Calculated properties

* Tl2Te2O7 [P1]: DFT (r2SCAN) unit cell volume 322.7 Å³, number of atoms in the cell 22
* tetragonal Pb3HgSnS5 [#107]: DFT (PBEsol) unit cell volume 487.5 Å³, number of atoms in the cell 20
* tetragonal Sr9LaNi5O20 [#79]: r2SCAN+U unit cell volume (70 atoms) 898.8 Å³
* TiPt3Si6 [P3m1]: DFT (PBEsol) unit cell volume (Z = 1) 159.3 Å³
* monoclinic In5AlN6 [#8]: DFT (PBE) unit cell volume (24 atoms) 369.8 Å³
* tetragonal Y2MgCu [#123]: DFT (r2SCAN) unit cell volume (4 atoms) 97.76 Å³
* tetragonal Mg2NiIr5B2 [#127]: DFT (r2SCAN) unit cell volume 252.6 Å³, number of atoms in the cell 20
* rhombohedral In4BN3As2 [#160]: PET-MAD-S 1.6 (machine-learned potential) unit cell volume (hexagonal axes) 545.7 Å³, number of atoms in the cell 30, volume per atom 18.19 Å³
* BaPtO3 [P63/mmc]: hybrid DFT (HSE06) unit cell volume 152.8 Å³, number of atoms in the cell 10
* tetragonal ordered AlSb0.5P0.5 [#115]: DFT (r2SCAN) unit cell volume 98.72 Å³, number of atoms in the cell 4
* tetragonal Ca8Co3MnGa4As4O12 [#111]: DFT (r2SCAN) unit cell volume (32 atoms) 442.9 Å³, volume per atom 13.84 Å³
* orthorhombic PdNi3 [#65]: DFT (PBEsol) unit cell volume 92.56 Å³, number of atoms in the cell 8
* TiW [Pm-3m]: PET-OMAD-S (machine-learned potential) unit cell volume 31.00 Å³, number of atoms in the cell 2
* α-tetrafluoromethane [#15]: MACE-MPA-0+D3(BJ) (machine-learned potential) unit cell volume 304.7 Å³, number of formula units Z 4
* orthorhombic In2GaBSb2As2 [#25]: HISS unit cell volume (Z = 1) 202.1 Å³
* NaCu3Pt4O12 [Im-3]: DFT (r2SCAN) unit cell volume 415.2 Å³, number of atoms in the cell 40, volume per atom 10.38 Å³
* In3GaP4 [Cm]: DFT (r2SCAN) unit cell volume 388.8 Å³, number of atoms in the cell 16
* BaSrSi [F-43m]: PET-MAD-S 1.6+D3(BJ) (machine-learned potential) unit cell volume 466.6 Å³, number of formula units Z 4, volume per atom 38.89 Å³
* SrAlAuS3 [Cmcm]: DFT (PBEsol) unit cell volume (Z = 4) 513.1 Å³
* monoclinic Cu2ZrSe3 [#12]: hybrid DFT (HSE06) unit cell volume 515.3 Å³, number of atoms in the cell 24
* hexagonal Zr6CoGe2 [#189]: DFT (r2SCAN) unit cell volume (9 atoms) 176.2 Å³
* wurtzite gallium(III) arsenide [#186]: DFT (PBE) unit cell volume (4 atoms) 94.89 Å³, volume per atom 23.72 Å³
* tetragonal NbSe4 [#124]: PET-OMat-S (machine-learned potential) unit cell volume 228.3 Å³, number of atoms in the cell 10
* trigonal NbMoS3Se [#156]: PBE+D3(BJ) unit cell volume (6 atoms) 111.0 Å³